Simulation summary

Q: What does r2SCAN give for HgRa2Sn in Fm-3m, #225?
A: The unit cell volume (16 atoms) is 653.3 Å³.

Task: estimate the r2SCAN result for MnNb3S6 in P6322, #182.
Answer: unit cell volume (Z = 2) 369.0 Å³

Task: estimate the OFR2 result for SeTa3 in Pm-3n, #223.
Answer: unit cell volume (Z = 2) 135.9 Å³

Task: estimate the PET-OMat-S+D3(BJ) (machine-learned potential) result for MoS4W in Cm, #8.
Answer: unit cell volume 210.9 Å³, number of formula units Z 2 and volume per atom 17.57 Å³